Computed values

Compound, Space group, Case, measured, Functional, Result
K2NaFeO3, No. 67, -, -, r2SCAN+U shifted to the HSE06 gap, onset of direct absorption at 1 per μm 4.24 eV; calculated onset above band gap 0.26 eV; onset of direct absorption at 10 per μm 4.51 eV; direct absorption at 589 nm 0.00 per μm; efficiency of an ideal solar cell 0.5 μm thick by direct absorption 0.0 %
orthorhombic Rb2S3(010)/ferroelectric orthorhombic HfO2(110) junction, -, -, -, r2SCAN+rVV10, work of separation 0.87 J/m²; shortest distance across 2.57 Å; interface dipole -2.03 eV
Ni8Zn, I4/mmm, -, -, r2SCAN, interband ε2 (0.5 eV) 80; interband ε2 (0.75 eV) 44; interband ε2 (1 eV) 41; interband ε2 (1.25 eV) 35; interband ε2 (1.5 eV) 25; interband ε2 (2 eV) 20
BaO2, No. 63, -, -, r2SCAN, lowest optical phonon at the zone centre (negative if imaginary) 92.21 cm⁻¹
RbLiSnO2, No. 12, -, -, r2SCAN+rVV10, electron mass (at 4° from a) 0.65 m_e; electron mass (along b) 0.81 m_e; electron mass (at 4° from the normal to the ab plane) 2.6 m_e
Mn5Sb(PO4)6, P1, -, -, r2SCAN+U, hole mass (at 11° from the normal to the ac plane) 2.5 m_e; hole mass (at 12° from [10−1]) 2.9 m_e; hole mass (at 11° from [101]) 3.9 m_e
BaAg4S3, Cmcm, -, -, r2SCAN, "electrons per atom (filled shells, Ag 4d) 9.8; band centre from the valence band top (filled shells, Ag 4d) -3.99 eV; electrons per atom (filled shells, Ba 5p) 6.0; band centre from the valence band top (filled shells, Ba 5p) -13.06 eV; electrons per atom (filled shells, S 3p) 5.1; band centre from the valence band top (filled shells, S 3p) -2.81 eV"
Gd3Au3Sb4, No. 220, -, -, r2SCAN+rVV10, energy above hull 0.0 meV/atom; cohesive energy 4.48 eV/atom; density 10.59 g/cm³; formation energy with spin-orbit coupling -0.950 eV/atom
Sc2FeSi2, No. 12, "neutral Sc vacancy, Sc-rich chemical potentials, position 4i, (x, y, z) = (0.19, 0, 0.11)", -, r2SCAN, unrelaxed formation energy 3.50 eV; change of net moment 0.1 μB
PdGeRuO6, No. 102, -, -, r2SCAN, mean electron mass 3.00 m_e
trigonal Si3N4(10-10)/orthorhombic RuSb2(110) stack, -, -, -, r2SCAN+rVV10 with HSE06 band edges, valence offset (film less substrate) -1.28 eV; conduction offset (film less substrate) 4.34 eV
MoNi3, No. 194, -, -, PBEsol, lowest optical phonon at the zone centre (negative if imaginary) 130.2 cm⁻¹
AgBSe2, No. 122, -, -, r2SCAN+rVV10, mean electron mass 0.36 m_e
α-ZrSi, No. 62, -, "formation enthalpy -35.3 kcal/mol (B27, 298 K)", PBE, energy of formation -0.9 eV/atom
SrCa5S6, No. 12, Li substituting for Sr, -, DD-RSH-CAM, transition level above valence band (+1/-1) 0.84 eV; transition level below conduction band (+1/-1) 3.40 eV
Ba2Eu3Si7, P-62m, -, -, r2SCAN, states at the Fermi level per eV per atom of its element (Ba 5d) 0.39; states at the Fermi level per eV per atom of its element (Eu 5d) 0.45; states at the Fermi level per eV per atom of its element (Eu 4f) 0.48; states at the Fermi level per eV per atom of its element (Si 3p) 0.13
Au3SbS3, No. 161, Sb vacancy, -, HSE06, transition level above valence band (+1/0) 0.64 eV; transition level below conduction band (+1/0) 1.37 eV; transition level above valence band (0/-1) 0.86 eV; transition level below conduction band (0/-1) 1.15 eV; transition level above valence band (-1/-3) 1.54 eV; transition level below conduction band (-1/-3) 0.46 eV
C10H18Cl2O2, No. 4, -, -, r2SCAN+rVV10, mean Bader basin volume (C) 7.5 Å³; mean Bader basin volume (H) 6.0 Å³; mean Bader basin volume (O) 14.7 Å³; mean Bader basin volume (Cl) 29.8 Å³
SrIr2Ge2, No. 139, -, -, PBEsol with spin–orbit coupling, plasma energy 3.8 eV; root mean square Fermi speed 0.63 ×10⁶ m/s; coupling weighted logarithmic mean phonon energy 14 meV; coupling weighted root mean square phonon energy 17 meV; lambda times mean square phonon energy 68 meV²; phonon energy below which half of lambda lies 13 meV
Ba2PtCu, P21/m, -, -, r2SCAN, energy of formation -0.5 eV/atom
RbCaNpBr6, No. 163, -, -, r2SCAN+U, quadrupole coupling size (Ca) 0.156 MHz; highest NQR line (Ca) 0.033 MHz; field gradient Vzz (Br) -6.88 ×10²¹ V/m²; field gradient's asymmetry (Br) 0.54; quadrupole coupling size (Br) 51.3 MHz; highest NQR line (Br) 26.9 MHz
AgCuAl2S4, No. 121, "(103) surface, half a plane of Ag termination above S", -, r2SCAN, outer atoms move out from slab middle (Ag) -0.68 Å
Mg3Ag5Sn, No. 193, -, -, r2SCAN, energy of formation -0.1 eV/atom
SrBi2O(BO3)2, No. 176, -, -, r2SCAN+rVV10, "electrons per atom (filled shells, Bi 6s) 1.8; band centre from the valence band top (filled shells, Bi 6s) -8.35 eV; electrons per atom (filled shells, Bi 6p) 1.3; band centre from the valence band top (filled shells, Bi 6p) -3.64 eV; electrons per atom (filled shells, B 2p) 1.0; band centre from the valence band top (filled shells, B 2p) -4.58 eV"
InSnF3, P21/m, -, -, r2SCAN+rVV10, mean Bader basin volume (In) 25.6 Å³; mean Bader basin volume (Sn) 22.1 Å³; mean Bader basin volume (F) 14.6 Å³
CoMn5(PO4)6, No. 1, -, -, r2SCAN+U, calculated least direct gap 0.82 eV
Fr5AuPoO2, P4/mmm, -, -, r2SCAN+rVV10, energy above hull 0.0 meV/atom; density 7.05 g/cm³; formation energy with spin-orbit coupling -1.085 eV/atom
La2OTe2, No. 72, -, -, HSE06 with spin–orbit coupling, undoped carriers of each sign (300 K) 7.6e+13 per cm³; undoped carriers of each sign (600 K) 6.8e+16 per cm³; undoped carriers of each sign (900 K) 9e+17 per cm³
Sn(IO3)4, No. 2, -, -, r2SCAN+rVV10, "electrons per atom (filled shells, Sn 5s) 0.6; band centre from the valence band top (filled shells, Sn 5s) -7.37 eV; electrons per atom (filled shells, Sn 5p) 0.9; band centre from the valence band top (filled shells, Sn 5p) -4.94 eV; electrons per atom (filled shells, I 5p) 2.2; band centre from the valence band top (filled shells, I 5p) -5.15 eV"
In5Ga2Sn4, No. 12, "neutral Ga vacancy, supercell of 33 atoms", -, PBEsol, density of states within about 0.4 eV of the Fermi level 0.467 states/eV per atom
trigonal AgScSe2(10-12)/tetragonal CuBSe2(110) junction, -, -, -, r2SCAN+rVV10, shortest distance across 2.12 Å; interface dipole 0.07 eV
Rb3Y3NpO8, No. 166, -, -, r2SCAN, electron mass (in the ab plane) 9.9 m_e